r²SCAN+rVV10 gives Rb<sub>3</sub>BS<sub>3</sub> (space group P2<sub>1</sub>/c, monoclinic) a root-mean-square displacement of Rb along one axis at 298 K of 0.169 angstrom, a root-mean-square displacement of B along one axis at 298 K of 0.135 angstrom and a root-mean-square displacement of S along one axis at 298 K of 0.157 angstrom. DFT (r2SCAN) predicts that MgCd<sub>2</sub>SeTe<sub>2</sub> (space group Cm, monoclinic) (pressurized to 2 GPa) has a cell volume per atom of 31 Å³ per atom. DFT (r2SCAN) gives BaPtGe<sub>2</sub> (space group Cmcm, orthorhombic) a size of the Ge NMR quadrupolar coupling C<sub>Q</sub> of 24.8 MHz and a highest Ge NQR frequency of 4.10 MHz. r²SCAN with HSE06 band edges gives a vacant O site (VO) in K<sub>3</sub>B<sub>6</sub>O<sub>10</sub>Br (space group R3m, rhombohedral) (site 3a: 0 0 0.66) (remark: further charges may be stable) a (2+/1+) double donor level above the valence band of 3.14 eV, a (2+/1+) double donor level below the conduction band of 3.52 eV, a (1+/0) donor level above the valence band of 3.14 eV and a (1+/0) donor level below the conduction band of 3.51 eV. r²SCAN+rVV10 gives the plutonium tin bromide PuSnBr5 (space group P21/m) a CBM effective mass of 14.00 m_e. r²SCAN+SOC gives HfV<sub>2</sub>Ga<sub>4</sub> (space group I4/mmm, tetragonal) a density of states within about 0.2 eV of the Fermi energy of 0.331 states/eV per atom. Boltzmann equation in r²SCAN gives GaSbO<sub>4</sub> (space group Cmmm, orthorhombic) (temperature: 300) a r2SCAN BTE lattice thermal conductivity at 300 K, averaged over x, y and z of 32.98 W/mK, a lowest principal lattice thermal conductivity at 300 K from the phonon Boltzmann equation with r2SCAN force constants of 18.77 W/mK, a κ<sub>L</sub> anisotropy (max/min) at 300 K from the r²SCAN phonon BTE of 2.37, a r2SCAN Boltzmann-equation mean phonon linewidth relative to frequency at 300 K of 0.92 % and a Wigner coherence term as a fraction of the total lattice thermal conductivity at 300 K (r2SCAN, Boltzmann transport) of 0.72 %. DFT (r2SCAN) gives Y<sub>8</sub>GeSe<sub>3</sub>S<sub>3</sub> (space group R-3m, rhombohedral) an elastic constant C<sub>11</sub> of 141 GPa, an elastic constant C<sub>12</sub> of 42.6 GPa, an elastic constant C<sub>13</sub> of 53.1 GPa, an elastic constant C<sub>33</sub> of 123 GPa, an elastic constant C<sub>44</sub> of 57.5 GPa and an elastic constant C<sub>14</sub> of -15.9 GPa. DFT-LDA predicts that BaZrN<sub>2</sub> (space group R-3m, rhombohedral) has a Fermi velocity averaged over the Fermi surface of 3.012 10⁵ m/s. hybrid DFT (HSE06) gives BaSrCuO<sub>3</sub> (space group Pmmn, orthorhombic) (superlattice, 2/2 stacking) (remark: doubtful) a largest local spin magnetic moment μ<sub>spin</sub> of 0.191 μ_B. DFT (r2SCAN) predicts that Ba<sub>6</sub>Ag<sub>5</sub>Bi (space group Immm, orthorhombic) has an electron occupation of the 6p subshell per bismuth atom of 4.8 and an occupied Bi 6p band centre relative to E<sub>F</sub> of -1.88 eV. r²SCAN+rVV10 with HSE06 band edges gives Ir(001) on La2SiO5(−101) (X1 oxyorthosilicate structure) a barrier height Φ<sub>Bn</sub> of 3.46 eV.